First-principles data

CdH4O2BrCl (Cm) (on the lattice of MgH4O2BrCl) was studied in SOGGA11-X, where its theoretical energy gap equals 6.2 eV.
Within hybrid DFT (HSE06), the random-alloy phase of Ba0.75Sr0.25Bi2Ta2O9 (I4/mmm) (remark: The cell didn't keep the structure that is given, since the atoms of one kind of site moved 0.51 Å together, so its values are those of a distorted form) is found to have a theoretical energy gap of 3.7 eV.
Th2Ir6B (Fm-3m) was studied in DFT (r2SCAN), where its theoretical energy gap equals 0.0 eV.
Within hybrid DFT (HSE06), Yb4O4Se3 (C2/m) is found to have a theoretical energy gap of 0.0 eV.
Within HSE06+D3(BJ), C2H6Br5SeTa (Cmc21) (+1.6% biaxial strain in the (100) plane, other dimensions held) is found to have a theoretical energy gap of 2.9 eV.
Within hybrid DFT (HSE06), Cs3RbCu2P2 (Pm) is found to have a theoretical energy gap of 1.4 eV.
Hg5TeSe4 (P3m1) was studied in hybrid DFT (HSE06), where its theoretical energy gap equals 0.0 eV.
YWN3 (R3c) was studied in rSCAN, where its theoretical energy gap equals 1.7 eV.
WC-type hafnium monosulfide was studied in hybrid DFT (HSE06), where its theoretical energy gap equals 0.0 eV.
Within DFT (PBEsol), Ca3As2P (P-62m) is found to have a theoretical energy gap of 0.0 eV.
Na2SnIr2S6 (C2/m) was studied in hybrid DFT (HSE06), where its theoretical energy gap equals 2.7 eV.
Within hybrid DFT (HSE06), CrP2Se6 (R3) is found to have a theoretical energy gap of 0.0 eV.
Within DFT (r2SCAN), CaLa3Cu2 (Pmc21) is found to have a theoretical energy gap of 0.0 eV.
Within HSEsol, Sr7Ga16PoTe16Se16 (P2) is found to have a theoretical energy gap of 1.9 eV.
KTh2O2 (I4/mmm) was studied in hybrid DFT (HSE06), where its theoretical energy gap equals 0.0 eV.
Sc4Co2NiGa (R-3m) was studied in DFT (r2SCAN), where its theoretical energy gap equals 0.0 eV.